* BaPaUO6 in No. 163: DFT-r2SCAN U magnetic moment 0.89 Bohr magnetons
* Cs3NaCr2Br9 in No. 164: r2SCAN+U+rVV10 Cr magnetic moment 3.28 Bohr magnetons
* FrV2Br6 in No. 12: r2SCAN+U+rVV10 V magnetic moment 2.26 Bohr magnetons